r2SCAN predicts that CuGePSe (R3m, #160) has a volume of the conventional unit cell (hexagonal axes) of 244.1 Å³, a number of atoms in the cell of 12 and a volume per atom of 20.34 Å³.